First-principles data

compound & space group & system & functional & result \\
\hline
α-Li$_{3}$AlH$_{6}$(11$\bar{2}$0) surface & - & - & r²SCAN & valence band maximum below the vacuum level 4.80 eV \\
YNiCu2 & R3m & - & r²SCAN & number of 4d electrons per yttrium atom in filled states 2.2; normalized first moment of the occupied Y 4d projected density of states about E$_{F}$ -2.43 eV; number of 3d electrons per nickel atom in filled states 9.0; normalized first moment of the occupied Ni 3d projected density of states about E$_{F}$ -1.67 eV; number of 3d electrons per copper atom in filled states 9.7; normalized first moment of the occupied Cu 3d projected density of states about E$_{F}$ -3.24 eV \\
Co2 Fe1 La1 & #166 & - & PBEsol & lowest zone-center optical phonon frequency (negative if imaginary) 72.89 cm⁻¹ \\
Ba1 Ge2 Zn3 & #12 & - & r²SCAN & barium electric field gradient (V$_{zz}$) -1.57 ×10²¹ V/m²; Ba quadrupolar asymmetry parameter η$_{Q}$ 0.44; abs(C$_{Q}$) for Ba 8.97 MHz; frequency of the uppermost Ba NQR line 4.63 MHz \\
Cu3 Mn4 Sn1 & #166 & - & r²SCAN & magnetization M 0.00 μB per atom \\
Bi1 In1 O6 Sn4 Zn6 & #6 & - & r2SCAN+rVV10 & formation energy -0.98 eV per atom \\
Hg1 P2 & #33 & conduction electrons & r2SCAN with spin–orbit coupling & Seebeck coefficient α for a doping density of 1e+18/cm³ at room temperature -548 μV K⁻¹; Seebeck coefficient α for a doping density of 1e+19/cm³ at room temperature -354 μV K⁻¹; Seebeck coefficient α for a doping density of 1e+20/cm³ at room temperature -181 μV K⁻¹; Seebeck coefficient α for a doping density of 1e+21/cm³ at room temperature -60 μV K⁻¹ \\
Au2 Ca1 Mg2 & #139 & - & r²SCAN & DOS at the Fermi level 0.41 per eV per atom \\
Ag1 Ce3 S7 Si1 & #173 & evaluated at temperature T = 300 K & r²SCAN & phonon thermal conductivity along the a axis 1.4 W/(m K); phonon thermal conductivity along b 1.4 W/(m K); c-axis lattice thermal conductivity 2.8 W/(m K) \\
ordered AgGaTe$_{1.5}$S$_{0.5}$ & #5 & - & r2SCAN+rVV10 & single-crystal elastic constant C11 76.8 GPa; single-crystal elastic constant C12 45.1 GPa; single-crystal elastic constant C13 32.9 GPa; single-crystal elastic constant C22 72.2 GPa; single-crystal elastic constant C23 43.1 GPa; single-crystal elastic constant C33 60.6 GPa \\
Li4Al3Ge3O12Br & P-43n & - & r²SCAN & high-frequency dielectric constant 2.56; ionic dielectric constant 2.78; n 1.60; birefringence δ 0.000; reflectance R (hν < E$_{g}$) 0.053; α$_{e}$ 26.4 Å³ per formula unit \\
Al1 Ca1 Rh1 & #57 & - & r²SCAN & DOS at the Fermi level 0.52 per eV per atom \\
N2 Sb1 Te2 & #12 & - & r2SCAN+rVV10 & Sb-5s N(E$_{F}$) per eV per Sb atom 0.30; Sb-5p N(E$_{F}$) per eV per Sb atom 0.034; N-2p N(E$_{F}$) per eV per N atom 0.004; Te-5s N(E$_{F}$) per eV per Te atom 0.002; Te-5p N(E$_{F}$) per eV per Te atom 0.74 \\
eldfellite (NaFe(SO$_{4}$)$_{2}$) & - & - & r2SCAN+U & electron density-of-states effective mass 23 mₑ; effective DOS N$_{c}$ (T = 300 K) 2.8e+21 per cm³; ΔE to next CB (same spin) 0.03 eV; effective hole mass 3.3 mₑ; density of states effective mass of holes 4.1 mₑ; valence band effective density of states N$_{v}$ at room temperature 2.1e+20 per cm³ \\
ZnSe–Hg$_{0.0625}$Zn$_{0.9375}$S$_{0.5625}$Te$_{0.4375}$ heterointerface, pseudomorphic on GaAs(001) & - & - & HSE06 with spin–orbit coupling & CBM of the second layer relative to the first layer 0.081 eV; VBM of the first layer relative to the second layer -0.542 eV; theoretical E$_{g}$(first layer) 2.318 eV; theoretical E$_{g}$(second layer) 1.857 eV \\
Ba2 Bi2 Ca2 O1(100) surface & #139 & top layer Ba2 Bi2 Ca2 O1, then Ba2 Bi2 Ca2 O1, from the bulk band edges & r2SCAN+rVV10 & CBM depth below vacuum 2.81 eV \\